{"formula": "tetragonal Sr3NiO5", "sg": "P4/mmm, No. 123", "xc": "r²SCAN", "conventional cell volume (Z = 1) [Å³]": 123.8}
{"formula": "hexagonal ordered Ge0.5Si0.5C", "sg": "P-6m2, No. 187", "xc": "PBE+D3(BJ)", "conventional cell volume (4 atoms) [Å³]": 57.91}
{"formula": "Cr2ZnB", "sg": "P63/mmc", "xc": "HSE", "conventional cell volume [Å³]": 89.46, "number of formula units Z": 2, "volume per atom [Å³]": 11.18}
{"formula": "tetragonal Pb2HfTiO6", "sg": "P4/mmm, No. 123", "xc": "GGA-PBE", "conventional cell volume [Å³]": 135.2, "number of formula units Z": 1}
{"formula": "monoclinic Cd6SSe2Te3", "sg": "Cm, No. 8", "xc": "PBE+D3(BJ)", "conventional cell volume [Å³]": 752.5, "number of formula units Z": 2}
{"formula": "tetragonal TmCo2B2C", "sg": "I4/mmm, No. 139", "xc": "r²SCAN", "conventional cell volume (Z = 2) [Å³]": 125.6, "volume per atom [Å³]": 10.47}
{"formula": "monoclinic GePO2F5", "sg": "C2, No. 5", "xc": "r²SCAN", "conventional cell volume (Z = 4) [Å³]": 519.8}
{"formula": "orthorhombic Ag2HgSnS2Te2", "sg": "Fmm2, No. 42", "xc": "HISS+SOC", "conventional cell volume (Z = 4) [Å³]": 921.2}